formula & space group & theory & result \\
\hline
Pb2TlKBr6 & R3 & r²SCAN+rVV10 & volume of the unit cell (hexagonal axes) 1121 Å³; number of atoms in the cell 30 \\
IrNb2Te6 & C2/m & r²SCAN+rVV10 & volume of the unit cell 479.2 Å³; number of formula units Z 2; volume per atom 26.62 Å³ \\
Bi2Pt2Ir3Sb4 & P-3m1 & r²SCAN+D4 & volume of the unit cell 237.7 Å³; number of formula units Z 1 \\
Ca7In2Ga & C2/c & r²SCAN & volume of the unit cell (Z = 4) 1328 Å³; volume per atom 33.19 Å³ \\